When tetragonal Ca4BiAsO (I4mm) is calculated with r2SCAN, the electron effective mass m* is 0.31 m₀.
When cubic KNa2P (Fm-3m) is calculated with B3PW91, the calculated band-gap energy is 2.27 eV.
We ran r²SCAN+rVV10 on monoclinic C7H8O4 (P21/c) and found that its electron effective mass mn* (density of states) is 23 m₀, its conduction-band effective DOS at 300 K is 2.8e+21 cm⁻³, its energy separation to the next conduction band is 0.00 eV, its hole mass is 6.9 m₀, its density of states effective mass of holes is 13 m₀ and its valence-band effective DOS at 300 K is 1.1e+21 cm⁻³.
We ran r2SCAN on Ti2Nb4Ge5 (Ibam) and found that its ρ × λ (worst axis) is 36.7 ×10⁻¹⁶ Ω m².
We ran HSE06 with spin–orbit coupling on electron transport in monoclinic CuAlSeS (Cc) and found that its thermoelectric power (TEP) at 900 K with doping of 1e+18 per cubic centimetre is -484 μV K⁻¹, its thermoelectric power (TEP) at 900 K with doping of 1e+19 per cubic centimetre is -296 μV K⁻¹ and its thermoelectric power (TEP) at 900 K with doping of 1e+20 per cubic centimetre is -171 μV K⁻¹.
We ran r²SCAN with HSE06 band edges on a crystalline HfTaN2 gate electrode on amorphous HfO2 (remark: a learned potential made the glass; doubtful) and found that its barrier height ΦBp is 3.882 eV.
When the rhombohedral Ba2NF(10-14)/orthorhombic SiS2(010) heterojunction is calculated with r²SCAN+rVV10 with HSE06 band edges, the VBM of Ba2NF relative to SiS2 is 2.90 eV and the CBM of Ba2NF relative to SiS2 is 0.86 eV.
We ran PBEsol on orthorhombic Cu2GeS2Se (Imm2) (biaxially strained by -1% in the (001) plane) and found that its lowest optical-branch frequency at the BZ center (negative for an imaginary mode) is 67.72 cm-1.